At the r²SCAN level, LaMnGa3 (I-4m2) shows an occupation n_4s per Ga atom of 1.0, a Ga 4s-band center vs. EF (occupied states) of -6.94 eV, an occupation n_4p per Ga atom of 2.3 and a Ga 4p-band center vs. EF (occupied states) of -3.00 eV. At the r²SCAN+U level, Cu2CoSiO5 (C2/m) shows an occupation n_3d per Cu atom of 9.2, a band center ε_3d − E_VBM of occupied Cu states of -2.41 eV, an occupation n_3d per Co atom of 7.2, a band center ε_3d − E_VBM of occupied Co states of -3.23 eV, an occupation n_3p per Si atom of 0.9 and a band center ε_3p − E_VBM of occupied Si states of -5.79 eV. At the r²SCAN level, Ba5Ga5Pb (P-6m2) shows an occupation n_6s per Pb atom of 1.8, a Pb 6s-band center vs. EF (occupied states) of -7.75 eV, an occupation n_6p per Pb atom of 4.3 and a Pb 6p-band center vs. EF (occupied states) of -0.93 eV. At the r²SCAN level, ScNb2Ga4 (I4/mmm) shows an occupation n_3d per Sc atom of 1.8, a Sc 3d-band center vs. EF (occupied states) of -1.51 eV, an occupation n_4d per Nb atom of 4.4, a Nb 4d-band center vs. EF (occupied states) of -2.05 eV, an occupation n_4s per Ga atom of 1.0 and a Ga 4s-band center vs. EF (occupied states) of -6.89 eV. At the r²SCAN level, SrN2 (strontium diazenide) (C2/c) shows an occupation n_2p per N atom of 3.7 and a N 2p-band center vs. EF (occupied states) of -5.77 eV. According to r²SCAN+rVV10, C10H7NO2 (P-1) has an occupation n_2p per C atom of 2.6, a band center ε_2p − E_VBM of occupied C states of -5.00 eV, an occupation n_1s per H atom of 0.7, a band center ε_1s − E_VBM of occupied H states of -5.86 eV, an occupation n_2p per O atom of 4.4 and a band center ε_2p − E_VBM of occupied O states of -4.73 eV. According to r²SCAN, MoNi2B4 (Immm) has an occupation n_4d per Mo atom of 5.1, a Mo 4d-band center vs. EF (occupied states) of -4.64 eV, an occupation n_3d per Ni atom of 8.7, a Ni 3d-band center vs. EF (occupied states) of -2.91 eV, an occupation n_2p per B atom of 2.6 and a B 2p-band center vs. EF (occupied states) of -6.20 eV. According to r²SCAN, HfNi6Ga (P4/mmm) has an occupation n_5d per Hf atom of 3.3, a Hf 5d-band center vs. EF (occupied states) of -3.17 eV, an occupation n_3d per Ni atom of 8.9, a Ni 3d-band center vs. EF (occupied states) of -1.93 eV, an occupation n_4s per Ga atom of 1.3 and a Ga 4s-band center vs. EF (occupied states) of -7.52 eV. At the r²SCAN level, Hf3Ni2Si4 (C2/m) shows an occupation n_5d per Hf atom of 3.3, a Hf 5d-band center vs. EF (occupied states) of -3.04 eV, an occupation n_3d per Ni atom of 8.9, a Ni 3d-band center vs. EF (occupied states) of -2.74 eV, an occupation n_3p per Si atom of 3.0 and a Si 3p-band center vs. EF (occupied states) of -4.29 eV. At the r²SCAN+rVV10 level, BaGa2UCl8 (Pmmm) shows an occupation n_5p per Ba atom of 6.0, a band center ε_5p − E_VBM of occupied Ba states of -11.92 eV, an occupation n_4s per Ga atom of 1.9, a band center ε_4s − E_VBM of occupied Ga states of -2.80 eV, an occupation n_4p per Ga atom of 0.8 and an occupation n_6d per U atom of 2.0. At the r²SCAN level, BaNiAuGa2 (P4/nmm) shows an occupation n_5p per Ba atom of 5.9, a Ba 5p-band center vs. EF (occupied states) of -13.35 eV, an occupation n_3d per Ni atom of 8.9, a Ni 3d-band center vs. EF (occupied states) of -1.64 eV, an occupation n_5d per Au atom of 9.6 and an Au 5d-band center vs. EF (occupied states) of -4.92 eV. According to r²SCAN, SrRhCuZn (R3m) has an occupation n_4d per Rh atom of 8.9, a Rh 4d-band center vs. EF (occupied states) of -2.03 eV, an occupation n_3d per Cu atom of 9.8, a Cu 3d-band center vs. EF (occupied states) of -3.04 eV, an occupation n_3d per Zn atom of 10 and a Zn 3d-band center vs. EF (occupied states) of -7.23 eV. At the r²SCAN+U level, CuIn2F8 (C2/m) shows an occupation n_2p per F atom of 5.6 and a band center ε_2p − E_VBM of occupied F states of -2.78 eV. According to r²SCAN, Sr2Pt4As3 (I-4m2) has an occupation n_5d per Pt atom of 9.1, a Pt 5d-band center vs. EF (occupied states) of -3.22 eV, an occupation n_4s per As atom of 1.7, an As 4s-band center vs. EF (occupied states) of -11.86 eV, an occupation n_4p per As atom of 3.8 and an As 4p-band center vs. EF (occupied states) of -4.20 eV. According to r²SCAN, AgZnPS4 (Pna21) has an occupation n_4d per Ag atom of 9.9, a band center ε_4d − E_VBM of occupied Ag states of -2.76 eV, an occupation n_3d per Zn atom of 10, a band center ε_3d − E_VBM of occupied Zn states of -6.54 eV, an occupation n_3p per P atom of 2.8 and an occupation n_3p per S atom of 4.7. At the r²SCAN level, Ca3Mg2Ga (Cmmm) shows an occupation n_4s per Ga atom of 1.7, a Ga 4s-band center vs. EF (occupied states) of -5.71 eV, an occupation n_4p per Ga atom of 3.5 and a Ga 4p-band center vs. EF (occupied states) of -1.24 eV.